r2SCAN predicts that MnThPN in No. 129 has an effective mass of holes in the a–b plane of 0.99 mₑ and an effective hole mass along the crystallographic c axis of 2.6 mₑ. r2SCAN+U predicts that K2VCl4F2 in C2/m has a hole mass along the b-axis of 4.2 mₑ and an effective mass of holes at 15° to the a-axis of 45 mₑ. r2SCAN+U+rVV10 predicts that Mn2CaCl6 in No. 12 has a hole mass along the b-axis of 0.81 mₑ, a hole effective mass along a direction 19° from [101] of 15 mₑ and a hole effective mass along a direction 36° from [10−1] of 42 mₑ. r2SCAN predicts that Na2UO3(TeO3) in R3 has an effective mass of holes in the a–b plane of 4.5 mₑ and an effective hole mass along the crystallographic c axis of 1.9 mₑ. r2SCAN predicts that Ca3TeO6 in No. 148 has an effective mass of holes in the a–b plane of 2.6 mₑ and an effective hole mass along the crystallographic c axis of 4.0 mₑ. r2SCAN predicts that Sn2Pd2TiHf in No. 6 has an effective mass of holes at 15° to the a-axis of 0.93 mₑ, a hole mass along the b-axis of 0.96 mₑ and a hole effective mass at 15° from the normal to the ab plane of 0.97 mₑ. r2SCAN+U gives VNa2Cl6 in No. 14 an effective mass of holes at 4° to the a-axis of 4.3 mₑ, a hole mass along the b-axis of 8.9 mₑ and a hole effective mass at 4° from the normal to the ab plane of 27 mₑ. r2SCAN+U predicts that PuIn2NiO8 in No. 12 has a hole mass along the b-axis of 1.9 mₑ, a hole effective mass at 2° from the a* axis of 5.9 mₑ and a m* of holes at 2° from the c-axis of 32 mₑ. r2SCAN predicts that CuSr2SbS5 in No. 36 has a hole effective mass along the a axis of 0.54 mₑ, an effective hole mass along the crystallographic c axis of 2.9 mₑ and a hole mass along the b-axis of 7.8 mₑ. r2SCAN gives BiSO4F in No. 62 a hole effective mass along the a axis of 0.60 mₑ, a hole mass along the b-axis of 0.76 mₑ and an effective hole mass along the crystallographic c axis of 2.9 mₑ. r2SCAN+rVV10 gives C3H5NO3 in No. 14 a hole effective mass at 11° from the a* axis of 3.5 mₑ, a m* of holes at 11° from the c-axis of 5.2 mₑ and a hole mass along the b-axis of 6.5 mₑ. r2SCAN gives OsAlBaO6 in No. 149 an effective mass of holes in the a–b plane of 3.9 mₑ and an effective hole mass along the crystallographic c axis of 9.0 mₑ. r2SCAN gives MgCuNdSe3 in No. 11 a hole mass along the b-axis of 0.39 mₑ and an effective mass of holes at 2° to the a-axis of 3.7 mₑ. r2SCAN+rVV10 gives AuSe4S2Br2 in No. 2 a hole effective mass along a direction 19° from [1−10] of 1.2 mₑ, a hole effective mass at 15° from the normal to the ab plane of 3.5 mₑ and a hole effective mass along a direction 18° from [110] of 17 mₑ. r2SCAN gives Sc2Y4C3S3 in No. 15 a m_h* (⊥ ab plane) of 0.46 mₑ, a hole effective mass along the a axis of 0.55 mₑ and a hole mass along the b-axis of 0.55 mₑ. r2SCAN gives Cd2K2TeO6 in No. 12 a hole mass along the b-axis of 5.3 mₑ, an effective mass of holes at 6° to the a-axis of 7.1 mₑ and a hole effective mass at 6° from the normal to the ab plane of 39 mₑ. r2SCAN predicts that MgCu2Se2 in No. 4 has a hole mass along the b-axis of 0.25 mₑ and a hole effective mass along the a axis of 13 mₑ. r2SCAN+rVV10 predicts that C8H8N6NiS2 in No. 14 has a hole mass along the b-axis of 2.0 mₑ and an effective mass of holes at 4° to the a-axis of 11 mₑ. r2SCAN+rVV10 predicts that C9H15N3O in No. 2 has a hole effective mass at 6° from the normal to the ab plane of 4.4 mₑ and a hole effective mass along a direction 6° from [110] of 5.0 mₑ. r2SCAN gives Ta2TiZnBa4O12 in No. 141 an effective mass of holes in the a–b plane of 0.53 mₑ. r2SCAN+U+rVV10 gives ScCoKBr6 in No. 5 a hole mass along the b-axis of 4.8 mₑ and a hole effective mass along the a axis of 6.0 mₑ. r2SCAN+rVV10 gives C9H14N2O2S in P-1 a hole mass m_h at 5° off the b-axis of 3.8 mₑ, a hole effective mass along a direction 15° from [101] of 8.2 mₑ and a hole effective mass at 22° from the a* axis of 13 mₑ. r2SCAN+rVV10 predicts that Bi2Se2Cl7 in No. 85 has an effective mass of holes in the a–b plane of 5.7 mₑ and an effective hole mass along the crystallographic c axis of 30 mₑ. r2SCAN predicts that NpRh2Tl2S6 in No. 12 has a hole mass along the b-axis of 1.2 mₑ, a hole effective mass along a direction 22° from [101] of 2.2 mₑ and a hole effective mass along a direction 8° from [10−1] of 4.9 mₑ. r2SCAN predicts that MoLa6O12 in No. 148 has an effective mass of holes in the a–b plane of 4.5 mₑ and an effective hole mass along the crystallographic c axis of 10 mₑ. r2SCAN predicts that CsPuP2O8 in No. 147 has an effective mass of holes in the a–b plane of 5.0 mₑ and an effective hole mass along the crystallographic c axis of 6.8 mₑ. r2SCAN gives Ta3K3Si2O13 in No. 189 an effective mass of holes in the a–b plane of 16 mₑ and an effective hole mass along the crystallographic c axis of 2.7 mₑ. r2SCAN gives FrHS2O7 in P-1 a hole effective mass along the a axis of 4.4 mₑ. r2SCAN+rVV10 predicts that RuBrF3 in No. 65 has an effective hole mass along the crystallographic c axis of 1.0 mₑ and a hole effective mass along the a axis of 5.1 mₑ. r2SCAN+U predicts that AlFe3Na4O8 in No. 1 has an effective mass of holes at 12° to the a-axis of 7.4 mₑ, a hole effective mass at 12° from the normal to the ac plane of 9.3 mₑ and a hole effective mass at 2° from the normal to the ab plane of 39 mₑ. r2SCAN+rVV10 gives CdS2O6F2 in No. 147 an effective mass of holes in the a–b plane of 2.6 mₑ. r2SCAN+rVV10 predicts that NaFr3Cl4 in No. 38 has a hole mass along the b-axis of 4.2 mₑ, an effective hole mass along the crystallographic c axis of 4.2 mₑ and a hole effective mass along the a axis of 26 mₑ.